crystal  space group  case  theory  remark  E_f [eV]
L12 Cu3Au  Pm-3m, cubic  v_Cu^0, Cu-rich  r²SCAN  -  0.75
Mg3Pd  P63cm  neutral Pd vacancy, 24-atom cell, Mg-rich  GGA-PBEsol  -  0.64
Ta4VMoC4  P-1  neutral C vacancy (next to 1 Mo, 3 Ta and 2 V), 30-atom cell, from the pure elements  r²SCAN  -  0.62
Ca4Ta6O19  I23, cubic  v_O^0, O-rich  r²SCAN  -  5.29
MgScNi4  F-43m, cubic  Sc_Mg^0, pure-element reservoirs, 24-atom supercell  optB86b-vdW  doubtful: it includes the strain energy of another functional's geometry  -0.61
Sb6STe8  Cm, monoclinic  v_Te^0 (site 5 of 5), pure-element reservoirs, 30-atom supercell  rVV10  -  1.50
ordered Mg0.5Cd0.5S  P-4m2, tetragonal  Cd_S^0, pure-element reservoirs, 32-atom supercell  MACE-MPA-0 (machine-learned potential)  -  3.83
Ti3O  P312, trigonal  v_O^0, at (0, 0, 0.33), Wyckoff 2g, in the O-rich regime  r²SCAN  -  6.00
Ba3Ti2SnO9  Cmm2, orthorhombic  v_Ti^0, pure-element reservoirs, 30-atom supercell  HSE06  doubtful: it includes the strain energy of another functional's geometry  16.16
BeSnAsP  I212121, orthorhombic  v_As^0, As-rich  r²SCAN  -  2.02
TiGeO4  Cm, monoclinic  v_O^0 (site 5 of 8), pure-element reservoirs, 36-atom supercell  r²SCAN+rVV10  -  5.38
chalcopyrite CuInS2  I-42d  neutral Cu vacancy, Cu-rich  r²SCAN  -  0.67
La2Y2Sn2O  I4/mmm, tetragonal  v_Y^0, pure-element reservoirs, 35-atom supercell  r²SCAN  -  0.82
ordered PtS1.5Se0.5  Pm, monoclinic  v_Pt^0 (next to 5 S and 1 Se), pure-element reservoirs, 24-atom supercell  LDA  doubtful: it includes the strain energy of another functional's geometry  3.68
ordered InP0.25As0.75  Pmn21, orthorhombic  As_P^0, pure-element reservoirs, 32-atom supercell  BEEF-vdW  doubtful: it includes the strain energy of another functional's geometry  0.10
ordered W0.25Mo0.75SSe  Pmm2, orthorhombic  Se_Mo^0 (site 1 of 3), pure-element reservoirs, 24-atom supercell  SevenNet-0 (machine-learned potential)  doubtful: it includes the strain energy of another functional's geometry  4.91
HfTaNbN3  P3m1, trigonal  v_Nb^0 (site 2 of 2), pure-element reservoirs, 48-atom supercell  HSE06  doubtful: it includes the strain energy of another functional's geometry  3.84
FrNa2Cu3P2  R-3m  neutral P vacancy, 32-atom cell, from the pure elements  GGA-PBEsol  -  2.81
orthorhombic perovskite sodium magnesium hydride  -  v_Na^0, Na-rich  r²SCAN  -  3.29
BSiPN4  R3  neutral P vacancy, 49-atom cell, from the pure elements  GGA-PBEsol  -  7.83
LiNb3O8 (lithium triniobate)  P1, triclinic  v_Nb^0 (site 3 of 3), pure-element reservoirs, 36-atom supercell  LDA  doubtful: it includes the strain energy of another functional's geometry  14.16
Sn4Si4C5Ge3  P1, triclinic  Si_C^0 (site 3 of 5), pure-element reservoirs, 32-atom supercell  GGA-PBEsol  -  -1.30
TiCrAl6  P4/mmm, tetragonal  Cr_Al^0 (next to 8 Al, 2 Cr and 2 Ti), pure-element reservoirs, 32-atom supercell  PET-OMat-S (machine-learned potential)  -  1.12
ordered In0.25Al0.75As0.75Sb0.25  C2, monoclinic  As_Al^0 (next to 2 As and 2 Sb), pure-element reservoirs, 48-atom supercell  r²SCAN  -  2.23
KAl2NbO6  C2/c, monoclinic  v_Nb^0, pure-element reservoirs, 40-atom supercell  GGA-PBEsol  doubtful: the cell isn't fully relaxed  15.85
ordered Y3Sc0.5In0.5N4  P2/m, monoclinic  In_Y^0 (site 3 of 4), pure-element reservoirs, 32-atom supercell  LDA  doubtful: it includes the strain energy of another functional's geometry  4.50
Sr3Ni4Sb4  I-42m, tetragonal  v_Ni^0, pure-element reservoirs, 33-atom supercell  GGA-PBEsol  -  0.45
Ba5In4Te4S7  Imm2, orthorhombic  v_S^0, 2b site (0, 0.5, 0.18), under S-rich conditions  r²SCAN+rVV10  -  1.91
V6RuPd  Pm-3  neutral Ru vacancy, 32-atom cell, from the pure elements  HSE06  doubtful: it includes the strain energy of another functional's geometry  5.29
Ti2TaSn  P42/mmc, tetragonal  v_Ti^0, pure-element reservoirs, 32-atom supercell  r²SCAN  -  1.82
LaPt3B  Pm, monoclinic  v_Pt^0 (12-fold site), pure-element reservoirs, 30-atom supercell  PET-OMAD-S (machine-learned potential)  -  1.98
Ti6CN2  P42/mnm  neutral C vacancy, C-rich  r²SCAN  -  2.58